monoclinic C₂O₆V (P2₁/c, no. 14)
functional: r2SCAN+U
molar heat capacity at constant volume at 50 K: 17.1 J/(mol K)
molar heat capacity at constant volume at 100 K: 50.4 J/(mol K)
molar heat capacity at constant volume at 200 K: 99.0 J/(mol K)
molar heat capacity at constant volume at 298 K: 130.5 J/(mol K)
molar heat capacity at constant volume at 600 K: 181.8 J/(mol K)
molar heat capacity at constant volume at 1000 K: 205.2 J/(mol K)

CaFeBN (P4/nmm)
functional: DFT (r2SCAN)
convex hull distance ΔE_hull: 95 meV atom⁻¹
cohesive energy: 5.19 eV per atom
DOS at EF: 0.29 per eV per atom
Sommerfeld constant without mass enhancement: 2.72 mJ/(mol K²)
calculated density: 4.14 g/cc